DFT results

Calculations on ThHfZr2N4 [R3m] with r2SCAN+rVV10 yield a volume of the conventional unit cell (hexagonal axes) of 311.0 Å³ and a number of atoms in the cell of 24.

Calculations on Y3Sc2InN6 [P4/mmm] with HSE12 yield a volume of the conventional unit cell (Z = 1) of 157.9 Å³ and a volume per atom of 13.16 Å³.

Calculations on the molybdenum manganese aluminum arsenide MoMn3AlAs4 [P2_1/m] with r2SCAN+rVV10 yield a volume of the conventional unit cell (Z = 8) of 1245 Å³.

With rev-vdW-DF2, we obtain for ordered Hf0.5Zr0.5Cl2 [Pm] a volume of the conventional unit cell (6 atoms) of 124.3 Å³ and a volume per atom of 20.72 Å³.

With r2SCAN, we obtain for the scandium lutetium aluminum oxide Sc2LuAlO6 [R-3] a volume of the conventional unit cell (hexagonal axes) of 344.4 Å³ and a number of atoms in the cell of 30.

Calculations on TiAl3-type Pd3In [I4/mmm] with PBEsol yield a volume of the conventional unit cell of 125.2 Å³ and a number of atoms in the cell of 8.

With r2SCAN+rVV10, we obtain for ThHfTe4I4 [C2] a volume of the conventional unit cell (Z = 2) of 753.0 Å³.

Calculations on the calcium indium bromide Ca3In2Br8 [C2/m] with r2SCAN+rVV10 yield a volume of the conventional unit cell of 932.1 Å³ and a number of formula units Z of 2.

Calculations on the vanadium tungsten silicide VWSi [F-43m] with r2SCAN yield a volume of the conventional unit cell of 204.1 Å³ and a number of formula units Z of 4.

With r2SCAN, we obtain for LiNi2RhO6 [Cm] a volume of the conventional unit cell of 182.4 Å³ and a number of formula units Z of 2.

With PBE+D3, we obtain for B2Al3AsSb4 [Imm2] a volume of the conventional unit cell (Z = 2) of 476.6 Å³.

Calculations on CaLa3Rh4Sn8 [Cm] with r2SCAN yield a volume of the conventional unit cell (Z = 2) of 751.3 Å³ and a volume per atom of 23.48 Å³.

Calculations on the titanium molybdenum nitride Ti2MoN4 [C2/m] with r2SCAN yield a volume of the conventional unit cell (Z = 12) of 834.1 Å³ and a volume per atom of 9.930 Å³.

With r2SCAN, we obtain for RbBi(SCN)4 [P21212] a volume of the conventional unit cell (28 atoms) of 579.0 Å³.

With r2SCAN, we obtain for Mg2SiO4 [Fddd] a volume of the conventional unit cell of 583.0 Å³ and a number of atoms in the cell of 56.

Calculations on β-WO3 [Pbcn] with HSE06 yield a volume of the conventional unit cell (32 atoms) of 440.6 Å³.

Calculations on Hg [P6/mmm] with r2SCAN yield a volume of the conventional unit cell of 82.28 Å³ and a number of atoms in the cell of 3.

With PBEsol, we obtain for Ba2AlBiO6 [Fm-3m] a volume of the conventional unit cell of 533.1 Å³ and a number of formula units Z of 4.

With r2SCAN, we obtain for ThPt intermetallic [Cmcm] a volume of the conventional unit cell of 197.3 Å³ and a number of atoms in the cell of 8.

With r2SCAN, we obtain for the magnesium palladium oxide MgPd2O3 [C2/m] a volume of the conventional unit cell (24 atoms) of 265.5 Å³ and a volume per atom of 11.06 Å³.

Calculations on the magnesium hafnium nitride MgHf3N4 [C2/m] with r2SCAN yield a volume of the conventional unit cell (16 atoms) of 181.1 Å³.

Calculations on Ga3AlAs4 [P3m1] with GFN1-xTB (tight binding) yield a volume of the conventional unit cell of 187.3 Å³ and a number of formula units Z of 1.

With r2SCAN, we obtain for IrPd2Al2Bi intermetallic [P4/nmm] a volume of the conventional unit cell (Z = 2) of 206.3 Å³.

Calculations on La2NiAg intermetallic [R3m] with HSE06 yield a volume of the conventional unit cell (hexagonal axes, Z = 3) of 339.4 Å³.